| Crystal | Symmetry | Method | Formation energy by the RPA [eV per atom] | Cohesive energy by the RPA [eV per atom] |
|---|---|---|---|---|
| CaAuTl | Pnma | the RPA on formation and cohesion (on r2SCAN's orbitals) | -0.508 | 2.86 |